Simulation summary

compound  space group  method  result
MnP-type ZrTe  Pnma  PBEsol  unit cell volume 189.8 Å³; number of formula units Z 4
monoclinic NH4Mo5S10·2NH3  Pm  rev-vdW-DF2  unit cell volume (28 atoms) 408.2 Å³
tetragonal cerium iridium germanide CeIrGe3  I4mm  PET-OMat-S (machine-learned potential)  unit cell volume (Z = 2) 198.4 Å³
monoclinic Hg5Se2Te3  C2  Stillinger-Weber (force field)  unit cell volume 627.5 Å³; number of formula units Z 2
rhombohedral CdAl intermetallic  R-3m  PET-OMat-S (machine-learned potential)  unit cell volume (hexagonal axes, Z = 3) 119.8 Å³
trigonal TiMoS2Se2  P3m1  optB88-vdW  unit cell volume (6 atoms) 122.0 Å³
ilmenite NiTiO3  R-3  PBEsol  unit cell volume (hexagonal axes) 293.9 Å³; number of atoms in the cell 30
Mn2FeMoO6  P1  PBE+U  unit cell volume 113.9 Å³; number of formula units Z 1
Rh2O3(II)-type Al2O3  -  PET-MAD-S 1.6 (machine-learned potential)  unit cell volume (Z = 4) 166.6 Å³; volume per atom 8.331 Å³
Be5SeS4  R3m  HSE06+D3  unit cell volume (hexagonal axes) 429.3 Å³; number of atoms in the cell 30
Ag2Al13  P-1  r2SCAN  unit cell volume 243.0 Å³; number of formula units Z 1
beta-Sn  I41/amd  GFN1-xTB (tight binding)  unit cell volume 89.06 Å³; number of atoms in the cell 4
cubic gadolinium carbide Gd2C  Fd-3m  r2SCAN  unit cell volume (48 atoms) 1116 Å³
tetragonal Mn2Co intermetallic  I4/mmm  r2SCAN  unit cell volume (6 atoms) 75.30 Å³; volume per atom 12.55 Å³
monoclinic hafnium zirconium gallium silicide Hf2Zr2GaSi  C2  PET-MAD-S 1.6 (machine-learned potential)  unit cell volume 234.9 Å³; number of formula units Z 2
fluorite-type CoSi2  Fm-3m  r2SCAN-L  unit cell volume (Z = 4) 151.8 Å³; volume per atom 12.65 Å³
rhombohedral tantalum niobium oxide Ta5Nb3O12  R-3  HSE06  unit cell volume (hexagonal axes) 1627 Å³; number of formula units Z 6; volume per atom 13.56 Å³
Ba2Pd6CuGe  C2/m  r2SCAN  unit cell volume 427.0 Å³; number of formula units Z 2; volume per atom 21.35 Å³
Nb8Ni3Ru  C2/m  HSE06  unit cell volume (Z = 2) 374.0 Å³; volume per atom 15.58 Å³
cubic cobalt oxide Co3O4  Fd-3m  LDA  unit cell volume (56 atoms) 491.1 Å³
Ba2CdTeO6  Fm-3m  PBE  unit cell volume 606.0 Å³; number of atoms in the cell 40; volume per atom 15.15 Å³
TiAl3-type TaPd3  -  PBE  unit cell volume (8 atoms) 124.3 Å³
Na2NiPuO6  P21/c  r2SCAN+U  unit cell volume (Z = 2) 229.2 Å³; volume per atom 11.46 Å³
AlCl3  R-3  r2SCAN+D3(BJ)  unit cell volume (hexagonal axes) 531.3 Å³; number of atoms in the cell 24